DFT results

Q: What does r2SCAN give for RuZn<sub>4</sub> (space group I4/m)?
A: The L* is 78, the CIE 1976 a* coordinate is -1, the CIE 1976 b* coordinate is 2 and the C*<sub>ab</sub> is 2.

Task: estimate the r2SCAN result for CrPd<sub>2</sub>Pt (space group P4/mmm).
Answer: L* 81, CIE 1976 a* coordinate 4, CIE 1976 b* coordinate 1 and C*<sub>ab</sub> 5

Q: What does r2SCAN give for TiMn<sub>2</sub>Fe (space group F-43m)?
A: The L* is 82, the CIE 1976 a* coordinate is 0.00, the CIE 1976 b* coordinate is 1 and the C*<sub>ab</sub> is 1.

Task: estimate the r2SCAN result for Y<sub>3</sub>Pd<sub>3</sub>Zn (space group Cmcm).
Answer: L* 80, CIE 1976 a* coordinate -3, CIE 1976 b* coordinate 17 and C*<sub>ab</sub> 17